{"compound": "Zn3La2Si6", "space_group": "Cmcm", "method": "DFT (r2SCAN)", "permittivity at 633 nm (ε1)": 14, "permittivity at 633 nm (ε2)": 26}